DFT results

Task: estimate the r2SCAN+rVV10 result for Y2Ir2Sn (space group C2/c).
Answer: spin polarisation of the current, negative for the minority spin 0.00 %, root-mean-square Fermi velocity 2.79 10⁵ m/s, lowest plasma frequency of any direction 2.26 eV, resistivity times mean free path 22.0 10⁻¹⁶ Ω m², resistivity times mean free path, along the best axis 18.1 10⁻¹⁶ Ω m² and resistivity times mean free path, along the worst axis 28.4 10⁻¹⁶ Ω m²

Task: estimate the r²SCAN result for KPb4Se5 (space group No. 12).
Answer: spin polarisation of the current, negative for the minority spin 0.00 %, lowest plasma frequency of any direction 1.34 eV, highest plasma frequency of any direction 1.97 eV, resistivity times mean free path 41.3 10⁻¹⁶ Ω m², resistivity times mean free path, along the best axis 33.7 10⁻¹⁶ Ω m² and resistivity times mean free path, along the worst axis 61.8 10⁻¹⁶ Ω m²

Task: estimate the r2SCAN+rVV10 result for BaIn2Bi (space group No. 63).
Answer: spin polarisation of the current, negative for the minority spin 0.00 %, root-mean-square Fermi velocity 8.51 10⁵ m/s, lowest plasma frequency of any direction 3.49 eV, resistivity times mean free path 21.1 10⁻¹⁶ Ω m², resistivity times mean free path, along the best axis 14.0 10⁻¹⁶ Ω m² and resistivity times mean free path, along the worst axis 31.9 10⁻¹⁶ Ω m²

Task: estimate the r²SCAN result for HoScGa (space group No. 62).
Answer: spin polarisation of the current, negative for the minority spin 41 %, lowest plasma frequency of any direction 1.65 eV, highest plasma frequency of any direction 2.67 eV, resistivity times mean free path 31.9 10⁻¹⁶ Ω m², resistivity times mean free path, along the best axis 20.4 10⁻¹⁶ Ω m² and resistivity times mean free path, along the worst axis 48.4 10⁻¹⁶ Ω m²

Task: estimate the r²SCAN result for Co2Ge3 (space group C2/c).
Answer: spin polarisation of the current, negative for the minority spin -9 %, lowest plasma frequency of any direction 1.47 eV, highest plasma frequency of any direction 1.79 eV, resistivity times mean free path 44.2 10⁻¹⁶ Ω m², resistivity times mean free path, along the best axis 39.9 10⁻¹⁶ Ω m² and resistivity times mean free path, along the worst axis 54.1 10⁻¹⁶ Ω m²

Q: What does r²SCAN give for Y2SbTe4 (space group No. 63)?
A: The spin polarisation of the current, negative for the minority spin is 0.00 %, the lowest plasma frequency of any direction is 0.63 eV, the highest plasma frequency of any direction is 6.10 eV, the resistivity times mean free path is 25.9 10⁻¹⁶ Ω m², the resistivity times mean free path, along the best axis is 17.2 10⁻¹⁶ Ω m² and the resistivity times mean free path, along the worst axis is 841.6 10⁻¹⁶ Ω m².

Task: estimate the r²SCAN result for YVB4 (space group Pbam).
Answer: spin polarisation of the current, negative for the minority spin 0.00 %, lowest plasma frequency of any direction 1.41 eV, highest plasma frequency of any direction 2.24 eV, resistivity times mean free path 44.1 10⁻¹⁶ Ω m², resistivity times mean free path, along the best axis 32.9 10⁻¹⁶ Ω m² and resistivity times mean free path, along the worst axis 73.4 10⁻¹⁶ Ω m²